Fm-3m Rh2P(100)/Fm-3m LaN(100) Schottky contact by r2SCAN+rVV10 with HSE06 band edges (remark: this method failed a lab check: a barrier's change between two metals on one substrate) → electron barrier -0.60 eV, hole barrier 1.24 eV
YTh2P3 (space group Immm) by DFT-r2SCAN → electrons per atom (filled shells, Y 4d) 1.9, electrons per atom (filled shells, Th 6d) 2.7, electrons per atom (filled shells, Th 5f) 0.5, band centre from the Fermi level (filled shells, Th 5f) -2.21 eV, electrons per atom (filled shells, P 3p) 3.8, band centre from the Fermi level (filled shells, P 3p) -3.16 eV
F-43m AlAs(110)/I-42d CdSnP2(110) by r2SCAN+rVV10 with HSE06 band edges (remark: not checked against measurements) → valence offset (film less substrate) -0.27 eV, conduction offset (film less substrate) 0.51 eV
La1 Si1 Te3 (space group P21/c) by r2SCAN+rVV10 → shear modulus 19 GPa, Young's modulus 49 GPa
Al3 La12 Y1 (space group P4/mmm) by DFT-r2SCAN → electrons per atom (filled shells, La 5d) 2.3, band centre from the Fermi level (filled shells, La 5d) -1.02 eV, electrons per atom (filled shells, La 4f) 0.1, band centre from the Fermi level (filled shells, La 4f) -0.70 eV, electrons per atom (filled shells, Y 4d) 1.8, band centre from the Fermi level (filled shells, Y 4d) -0.80 eV
As1 O5 Sc1 Sr1 (space group C2/c), conduction electrons by HSE06 + spin-orbit coupling → Seebeck coefficient at 600 K (doping 1e+18 per cm³) -491 μV/K, Seebeck coefficient at 600 K (doping 1e+19 per cm³) -296 μV/K, Seebeck coefficient at 600 K (doping 1e+20 per cm³) -123 μV/K
Ca2 F2 Fe2 O1 S2 (space group I4/mmm) by PET-OMat-S (machine-learned potential) → elastic constant C44 26.51 GPa, Poisson's ratio (Hill average) 0.292, longitudinal speed of sound in a polycrystal 5.713 km/s, transverse speed of sound in a polycrystal 3.097 km/s, elastic Debye temperature 410.9 K
Mg3 O4 Zn1(01-12) slab (space group R-3m), terminated by a half-occupied layer of O over a half-occupied layer of Mg, a half-occupied layer of O and MgZn, from the bulk band edges by DFT-r2SCAN → surface electron affinity 3.1 eV